Calculated properties

We ran r2SCAN on La2IrAu3Ge4 (P4mm) and found that its real relative permittivity (n² − k²) at 633 nm is 0.97 and its imaginary part of the dielectric constant at a wavelength of 633 nm is 14.

When Ni2Pd9Cu (P4/mmm) is calculated with r2SCAN, the Fermi-level density of states is 0.97 per eV per atom.

When YRh3Ga2 (P6/mmm) is calculated with r2SCAN, the yttrium electric field gradient (Vzz) is 3.14 ×10²¹ V/m², the EFG asymmetry parameter η at the Y site is 0.00, the rhodium electric field gradient (Vzz) is 7.18 ×10²¹ V/m², the EFG asymmetry parameter η at the Rh site is 0.99, the gallium electric field gradient (Vzz) is -8.41 ×10²¹ V/m² and the EFG asymmetry parameter η at the Ga site is 0.00.

When ScHf3N4 (Cmmm) (spin-orbit: if heavy) is calculated with Ziman's formula (on r2SCAN's electron-phonon coupling, with PBEsol's spin-orbit correction), the (1/ρ)(dρ/dT) of the phonon-limited resistivity at room temperature in r2SCAN with any SOC correction is 0.430 % per K.

When interstitial N in wurtzite GaN (P63mc) is calculated with HSE06, the (0/−) thermodynamic transition level above the valence band edge is 2.60 eV and the (0/−) thermodynamic transition level below the conduction band edge is 0.60 eV.

When I4/mcm Mo2B(001) on Pnma CuSbS2(001) is calculated with r2SCAN+rVV10 with HSE06 band edges (remark: this method failed a lab check: a barrier's change between two metals on one substrate), the Schottky barrier height for electrons is 0.75 eV and the Schottky barrier height for holes is 0.89 eV.

When HfZr3Nb (P-1) is calculated with r2SCAN, the maximum ρλ over the transport axes is 20.5 ×10⁻¹⁶ Ω m².

When C5H8NO8PSr2 (P-1) is calculated with r2SCAN+rVV10, the B/G is 1.61, the longitudinal wave velocity is 4.56 km s⁻¹, the shear sound velocity is 2.66 km s⁻¹, the average sound velocity is 2.95 km s⁻¹, the θ_Debye is 399 K and the lower limit of lattice thermal conductivity is 1.1 W/mK.